Compound	Space group	Functional	Result
RuI2Br	Ama2, no. 40	r2SCAN+rVV10	mean Bader basin volume (Ru) 15.4 Å³; mean Bader basin volume (I) 38.2 Å³; mean Bader basin volume (Br) 32.2 Å³
Ca2Pd6As	R-3m	DFT-r2SCAN	mean Bader basin volume (Ca) 12.9 Å³; mean Bader basin volume (Pd) 20.0 Å³; mean Bader basin volume (As) 16.2 Å³
BaMgAsF	P4/nmm, no. 129	DFT-r2SCAN	mean Bader basin volume (Ba) 25.9 Å³; mean Bader basin volume (Mg) 6.7 Å³; mean Bader basin volume (As) 44.9 Å³; mean Bader basin volume (F) 15.4 Å³
Y6BiSb2Se3	C2/m, no. 12	r2SCAN+rVV10	mean Bader basin volume (Y) 16.6 Å³; mean Bader basin volume (Bi) 41.3 Å³; mean Bader basin volume (Sb) 40.4 Å³; mean Bader basin volume (Se) 33.3 Å³
CaCu3O(PO4)3	P21/m, no. 11	DFT-r2SCAN	mean Bader basin volume (Ca) 12.2 Å³; mean Bader basin volume (Cu) 8.2 Å³; mean Bader basin volume (P) 2.8 Å³; mean Bader basin volume (O) 14.1 Å³
SnN2S2	C2/m	r2SCAN+rVV10	mean Bader basin volume (Sn) 14.4 Å³; mean Bader basin volume (N) 18.5 Å³; mean Bader basin volume (S) 28.9 Å³
Cs6GaSb3	P21/m, no. 11	r2SCAN+rVV10	mean Bader basin volume (Cs) 40.0 Å³; mean Bader basin volume (Ga) 25.2 Å³; mean Bader basin volume (Sb) 56.0 Å³
Y3Mg3PtGa2	P-62m	DFT-r2SCAN	mean Bader basin volume (Y) 17.7 Å³; mean Bader basin volume (Mg) 7.6 Å³; mean Bader basin volume (Pt) 46.0 Å³; mean Bader basin volume (Ga) 38.5 Å³
ReP2H8Br6	Fm-3m, no. 225	r2SCAN+rVV10	mean Bader basin volume (Re) 15.0 Å³; mean Bader basin volume (P) 9.7 Å³; mean Bader basin volume (H) 8.5 Å³; mean Bader basin volume (Br) 35.7 Å³
BiFe2I8	Cm	r2SCAN+U+rVV10	mean Bader basin volume (Bi) 24.8 Å³; mean Bader basin volume (Fe) 15.0 Å³; mean Bader basin volume (I) 48.6 Å³
Cs4CaU3O12	Im-3m	DFT-r2SCAN	mean Bader basin volume (Cs) 28.5 Å³; mean Bader basin volume (Ca) 12.9 Å³; mean Bader basin volume (U) 14.3 Å³; mean Bader basin volume (O) 14.5 Å³
NdRhGe	Pnma	DFT-r2SCAN	mean Bader basin volume (Nd) 19.4 Å³; mean Bader basin volume (Rh) 21.0 Å³; mean Bader basin volume (Ge) 19.3 Å³
CaAgSb	P-62m, no. 189	DFT-r2SCAN	mean Bader basin volume (Ca) 14.7 Å³; mean Bader basin volume (Ag) 23.6 Å³; mean Bader basin volume (Sb) 36.1 Å³
BaLaAuSe3	Cmcm, no. 63	r2SCAN+rVV10	mean Bader basin volume (Ba) 27.0 Å³; mean Bader basin volume (La) 21.2 Å³; mean Bader basin volume (Au) 24.4 Å³; mean Bader basin volume (Se) 32.2 Å³
AlSiO3	P-31m, no. 162	DFT-r2SCAN	mean Bader basin volume (Al) 3.1 Å³; mean Bader basin volume (Si) 7.5 Å³; mean Bader basin volume (O) 14.3 Å³
MoCrNi2	I4/mmm, no. 139	DFT-r2SCAN	mean Bader basin volume (Mo) 14.2 Å³; mean Bader basin volume (Cr) 10.2 Å³; mean Bader basin volume (Ni) 12.2 Å³
LaNb3O9	C2/m, no. 12	DFT-r2SCAN	mean Bader basin volume (La) 17.0 Å³; mean Bader basin volume (Nb) 9.1 Å³; mean Bader basin volume (O) 14.8 Å³
ZrMn6Si6	P6/mmm	DFT-r2SCAN	mean Bader basin volume (Zr) 13.1 Å³; mean Bader basin volume (Mn) 11.0 Å³; mean Bader basin volume (Si) 15.0 Å³
Pd2AlSn4	R-3m	DFT-r2SCAN	mean Bader basin volume (Pd) 21.9 Å³; mean Bader basin volume (Al) 11.8 Å³; mean Bader basin volume (Sn) 24.6 Å³
Y4Ga2O9	Pbcn, no. 60	DFT-r2SCAN	mean Bader basin volume (Y) 12.5 Å³; mean Bader basin volume (Ga) 7.8 Å³; mean Bader basin volume (O) 13.7 Å³
MgZn12	I4/mmm, no. 139	DFT-r2SCAN	mean Bader basin volume (Mg) 7.0 Å³; mean Bader basin volume (Zn) 15.7 Å³
C5H5F5O2Zn	P-1, no. 2	r2SCAN+rVV10	mean Bader basin volume (Zn) 13.3 Å³; mean Bader basin volume (H) 7.2 Å³; mean Bader basin volume (C) 6.6 Å³; mean Bader basin volume (O) 14.9 Å³; mean Bader basin volume (F) 14.6 Å³
HgAs2	C2/m, no. 12	r2SCAN+rVV10	mean Bader basin volume (Hg) 26.4 Å³; mean Bader basin volume (As) 22.9 Å³
MgZr2	I4/mmm, no. 139	DFT-r2SCAN	mean Bader basin volume (Mg) 11.6 Å³; mean Bader basin volume (Zr) 28.8 Å³